Within r2SCAN+rVV10, the (100) surface of rock-salt LaS (space group Fm-3m) (ending in LaS over LaS) is found to have a surface energy of 0.80 J/m2.
The (0001) surface plane of dolomite-type BaSn(BO3)2 was studied in r2SCAN, where its surface energy equals 0.87 J/m2.
The (112) surface plane of GdMgSn (space group I4/mmm) was studied in r2SCAN, where its surface energy equals 0.87 J/m2.
The (101) surface plane of La2BiTe (space group I41/amd) (film 11.6 angstroms in thickness) was studied in r2SCAN+SOC, where its surface energy equals 0.75 J/m2.
The (010) surface plane of Na4F (space group Cmcm) was studied in r2SCAN, where its surface energy equals 0.08 J/m2.
The (100) surface plane of La2BC (space group C2/m) was studied in r2SCAN, where its surface energy equals 0.48 J/m2.
Within HSE06, the (10-10) surface plane of HfRhAs (space group P-62m) (film 22.9 angstroms in thickness) (remark: doubtful: it includes the strain energy of another functional's geometry) is found to have a surface energy of 2.06 J/m2.
The (103) surface plane of CaMn2F6 (space group P42/mnm) was studied in r2SCAN, where its surface energy equals 0.59 J/m2.
The (0001) surface of Pt3Pd (space group P63/mmc) (7.0 Å film) was studied in HSE06 (remark: doubtful: it includes the strain energy of another functional's geometry), where its surface energy equals 1.35 J/m2.
The (001) surface plane of Re3Se4F (space group P-1) was studied in r2SCAN+rVV10, where its surface energy equals 0.21 J/m2.
Within r2SCAN, the (101) surface plane of SrIr2As2 (space group I4/mmm) (terminated by As over Ir) is found to have a surface energy of 0.82 J/m2.
Within r2SCAN+rVV10, the (101) surface of In2TeSe4 (space group I4/m) is found to have a surface energy of 0.46 J/m2.
Within r2SCAN, the (110) surface plane of TiCr2SiB4 (space group Pmmm) is found to have a surface energy of 2.36 J/m2.
Within r2SCAN+rVV10, the (10-11) surface plane of RbTbS2 (space group R-3m) (terminated by half a layer of Rb over S) is found to have a surface energy of 0.70 J/m2.
Within r2SCAN+rVV10, the (11-20) surface plane of YInSe3 (space group R3m) is found to have a surface energy of 0.75 J/m2.
Within r2SCAN+rVV10, the (100) surface of AgCuZnSnTe4 (space group I-4) is found to have a surface energy of 0.61 J/m2.
The (132) surface plane of MgCd2Se3 (space group Imm2) was studied in r2SCAN+rVV10, where its surface energy equals 0.53 J/m2.
The (10-10) surface plane of Zr3MnAl3Si2 (space group P-62m) (film 22.7 angstroms in thickness) was studied in r2SCAN, where its surface energy equals 1.67 J/m2.
The (001) surface plane of ZrTiGe (space group I4/mmm) (film 14.8 angstroms in thickness) was studied in PET-OMat-S (machine-learned potential), where its surface energy equals 1.41 J/m2.
Within r2SCAN, the (103) surface of AgCuCdSiTe4 (space group I-4) (remark: may be polar) is found to have a surface energy of 0.37 J/m2.
The (110) surface plane of MgV2O6 (space group C2/c) (terminated by O (out of VO) over V (out of VO) and O) was studied in r2SCAN, where its surface energy equals 0.40 J/m2.
Within r2SCAN, the (0001) surface plane of GdH3 (space group P-3c1) (terminated by 3 H over H) is found to have a surface energy of 0.60 J/m2.
The (11-20) surface plane of CsLaSTe (space group R3m) (film 6.7 angstroms in thickness) was studied in PBEsol, where its surface energy equals 0.51 J/m2.
The (10-11) surface plane of CaSn2Bi2 (space group R-3m) (film 3.9 angstroms in thickness) was studied in r2SCAN, where its surface energy equals 0.55 J/m2.